Calculated properties

Task: estimate the r2SCAN result for the (110) surface of Ag3(NO3)2(N3) (space group Cmc21) (O-terminated, with O, N (out of AgNO), AgO (out of AgNO) and AgNO2 beneath, from the bulk band edges).
Answer: surface ionization potential 6.52 eV

Q: What does r2SCAN give for the (11-20) surface of CdHgSeTe (space group R3m) (4.5-Å-thick slab)?
A: The surface ionization potential is 5.58 eV.

Q: What does HSE06 give for the (001) surface of ordered In0.5Al0.5Sb (space group I-42d) (terminated by a half-occupied layer of Sb, with InAl beneath, from the bulk band edges)?
A: The surface ionization potential is 5.01 eV.

Task: estimate the HSE06 result for the (100) surface of ZnAl2O4 spinel (terminated by a half-occupied layer of Zn, with 2 O beneath, from the bulk band edges).
Answer: surface ionization potential 7.33 eV